Computed values

ordered In0.5Ga0.5As0.5P0.5 in R3m, (11-20) surface plane; DFT (r2SCAN); valence band maximum below the vacuum level 5.29 eV
tin ditelluride in Pbca, (100) surface plane, outermost layer Te, subsurface Sn; r2SCAN+rVV10; E_surf 0.20 J m-2
Mn2PdTe4 in Fd-3m; r2SCAN+rVV10; absolute value of the spin moment μ_S at the Mn site (SOC included) 3.78 Bohr magnetons; absolute value of the spin moment μ_S at the Pd site (SOC included) 0.31 Bohr magnetons; absolute value of the spin moment μ_S at the Te site (SOC included) 0.15 Bohr magnetons; net μ_spin (SOC) 6.45 μB per formula unit
COTe in R3m; PBEsol+D3; electron effective mass m* 0.93 m₀
MgCd2O3 in P-3m1; PET-OMat-S (machine-learned potential); mean phonon thermal conductivity κ_ph at a temperature of 300 K 4.528 W/mK; κ_L perpendicular to c at 300 K 4.681 W/mK; lattice thermal conductivity in the c direction at 300 K 4.223 W/mK; lattice thermal conductivity (κ_xx + κ_yy + κ_zz)/3 at 300 K with one isotope per element 4.579 W/mK
Au2O(SeO3)2 in Pba2, Vac_Au defect; r2SCAN+rVV10 with HSE06 band edges (remark: further charges may be stable); ZPL (h⁺ capture at q = 0) 1.71 eV; d_FC (hole capture, initial charge state 0) 1.73 eV
C28H24N6NiO4S4 in P-1; r2SCAN+rVV10; energy above the ground-state hull 255 meV atom⁻¹; E_coh 5.01 eV atom⁻¹; calculated density 1.61 g/cm^3
sodium lithium tetraborate in Fdd2; DFT (r2SCAN); energy above the ground-state hull 0.0 meV atom⁻¹; E_coh 6.21 eV atom⁻¹; calculated density 2.57 g/cm^3 [observed: density 2.563 g/cm³ (calculated from X-ray cell, X-ray diffraction)]
CsHoCdTe3 in Cmcm; r2SCAN+rVV10; cesium electric field gradient (V_zz) 3.37 ×10²¹ V/m²; EFG asymmetry parameter η at the Cs site 0.22; unsigned quadrupole coupling constant (QCC) of Cs 0.279 MHz; position of the highest-frequency peak in the cesium NQR spectrum 0.060 MHz; cadmium electric field gradient (V_zz) -5.02 ×10²¹ V/m²; EFG asymmetry parameter η at the Cd site 0.43
amorphous C75H25 at 2.478 g/cm³; r2SCAN+rVV10 (remark: a learned potential made the glass; this method failed its lab check; its conductivities tend to be low); AF thermal conductivity at 600 K 2.62 W/mK
Ca3GeN3 in R-3; r2SCAN+SOC (remark: The undoped crystal's own electrons and holes change the coefficient by 10 μV/K or more up to 10¹⁸ per cm³ at 600 K and up to 10¹⁹ at 900 K, and the second set's often at heavier doping and lower temperature too. Those values, of which some even have their sign reversed, hang on the gap, and on giving electrons and holes the same relaxation time. r2SCAN usually makes a gap too narrow. HSE06 gives these bands a gap of 1.26 eV); Seebeck coefficient at zero doping and 600 K with 1/τ(E) ∝ DOS(E) -624 μV K⁻¹; Seebeck coefficient at zero doping and 900 K with 1/τ(E) ∝ DOS(E) -435 μV K⁻¹
Cu2AuZn8 in Imm2; DFT (r2SCAN); modulus of elasticity in shear 43.1 GPa; Young modulus 114 GPa; Poisson's ratio σ 0.33; calculated density 9.06 g/cm^3; K 109 GPa; universal anisotropy 0.29
Pr2MgPtO6 in P21/c; r2SCAN shifted to the HSE06 gap; refractive index n (λ → ∞) 2.16; ε_inf 4.67; index of refraction n for 589 nm light 2.21; Δn(λ → ∞) 0.032; birefringence at 589 nm 0.034; Abbe coefficient 30
TlHgCl3 in Pnma, conduction electrons; r2SCAN+SOC; thermopower at 900 K for a doping level of 1e+18 cm⁻³ -674 μV K⁻¹; thermopower at 900 K for a doping level of 1e+19 cm⁻³ -476 μV K⁻¹; thermopower at 900 K for a doping level of 1e+20 cm⁻³ -279 μV K⁻¹; thermopower at 900 K for a doping level of 1e+21 cm⁻³ -97 μV K⁻¹
ZrPtGa2 in Cmcm; DFT (r2SCAN); zirconium electric field gradient (V_zz) -4.21 ×10²¹ V/m²; EFG asymmetry parameter η at the Zr site 0.60; unsigned quadrupole coupling constant (QCC) of Zr 17.9 MHz; position of the highest-frequency peak in the zirconium NQR spectrum 5.06 MHz; gallium electric field gradient (V_zz) 2.80 ×10²¹ V/m²; EFG asymmetry parameter η at the Ga site 0.44
HfCrSb4 in Cm; DFT (r2SCAN); V/N 24.1 Å^3/atom
AcTi4S8 in R-3m; DFT (r2SCAN); V/N 22.6 Å^3/atom
TiNi4Pt in P6/mmm; DFT (r2SCAN); unsigned quadrupole coupling constant (QCC) of Ni 7.10 MHz; position of the highest-frequency peak in the nickel NQR spectrum 3.55 MHz
rhombohedral LiCoO2(10-14)/cubic GaAs(110), fit 2; r2SCAN+rVV10; W_sep 1.09 J m-2; d_min (film–substrate) 1.95 Å; potential step due to the interface dipole -0.481 eV
W2CoPtNi2 in P4mm; DFT (r2SCAN); total magnetic moment per atom 0.36 μ_B/atom
silicon ditelluride in Ibam, (110) surface plane, outermost layer Te, subsurface Te and 2 Si, from the bulk band edges; hybrid DFT (HSE06); valence band maximum below the vacuum level 5.38 eV
Ag5PS4Br2 in Amm2; DFT (r2SCAN); average net Bader charge per Ag atom 0.48 e; average net Bader charge per P atom 1.38 e; average net Bader charge per S atom -0.68 e; average net Bader charge per Br atom -0.53 e
FeVF6 in R-3; r2SCAN+U; ΔE_f -2.91 eV atom⁻¹
Hf2CN4 in P-3m1; PET-OMAD-S (machine-learned potential); lowest optical-branch frequency at the BZ center (negative for an imaginary mode) 116.7 1/cm